Computed values

AlAuMn (P63/mmc, hexagonal)
functional: r2SCAN
mean Bader basin volume (Mn): 12.4 Å³
mean Bader basin volume (Au): 27.6 Å³
mean Bader basin volume (Al): 7.5 Å³

AlLaS4Sr (P21/m, monoclinic)
functional: r2SCAN
mean Bader basin volume (Sr): 19.5 Å³
mean Bader basin volume (La): 21.1 Å³
mean Bader basin volume (Al): 4.8 Å³
mean Bader basin volume (S): 32.0 Å³

Pd5Pt6V (Cmmm, orthorhombic)
functional: r2SCAN
mean Bader basin volume (V): 9.0 Å³
mean Bader basin volume (Pd): 14.1 Å³
mean Bader basin volume (Pt): 16.5 Å³

AsCa5Si2 (I4/mcm, tetragonal)
functional: r2SCAN
mean Bader basin volume (Ca): 16.1 Å³
mean Bader basin volume (Si): 37.6 Å³
mean Bader basin volume (As): 47.8 Å³

Rh3Sc (I4/mmm, tetragonal)
functional: r2SCAN
mean Bader basin volume (Sc): 9.2 Å³
mean Bader basin volume (Rh): 16.7 Å³

Zr5O2N5 (C2/m)
functional: r2SCAN
mean Bader basin volume (Zr): 10.7 Å³
mean Bader basin volume (O): 12.1 Å³
mean Bader basin volume (N): 13.2 Å³

MgNiPdSn (F-43m, cubic)
functional: r2SCAN
mean Bader basin volume (Mg): 5.4 Å³
mean Bader basin volume (Ni): 16.4 Å³
mean Bader basin volume (Pd): 21.0 Å³
mean Bader basin volume (Sn): 19.5 Å³

La6In5Sn (Immm)
functional: r2SCAN
mean Bader basin volume (La): 26.2 Å³
mean Bader basin volume (In): 35.2 Å³
mean Bader basin volume (Sn): 37.9 Å³

Ag2Te (P4212, tetragonal)
functional: r2SCAN+rVV10
mean Bader basin volume (Ag): 21.1 Å³
mean Bader basin volume (Te): 33.7 Å³

Al2Ca3Pd7 (R-3m, rhombohedral)
functional: r2SCAN
mean Bader basin volume (Ca): 14.1 Å³
mean Bader basin volume (Pd): 23.4 Å³
mean Bader basin volume (Al): 7.3 Å³

Cu2FeO9Sr3 (P-3m1, trigonal)
functional: r2SCAN
mean Bader basin volume (Sr): 15.0 Å³
mean Bader basin volume (Cu): 7.2 Å³
mean Bader basin volume (Fe): 6.2 Å³
mean Bader basin volume (O): 11.5 Å³

AgISe3 (Pmna, orthorhombic)
functional: r2SCAN+rVV10
mean Bader basin volume (Ag): 21.6 Å³
mean Bader basin volume (Se): 26.9 Å³
mean Bader basin volume (I): 40.2 Å³